Within DFT (LDA), AsFCl2 (Cm) (remark: doubtful: it relaxed to a cell whose proportions differ from the given one's by over 8%) is found to have a unit cell volume (8 atoms) of 177.8 Å³.

Ga4P3Sb (P-43m) was studied in DFT-PBEsol, where its cell volume (8 atoms) equals 176.2 Å³ and its volume per atom equals 22.02 Å³.

Ho2PbC (P6_3/mmc) was studied in DFT-r2SCAN, where its unit-cell volume equals 179.1 Å³ and its number of atoms in the cell equals 8.

B8 BeSe was studied in r2SCAN+rVV10, where its cell volume V equals 58.88 Å³, its number of atoms in the cell equals 4 and its volume per atom equals 14.72 Å³.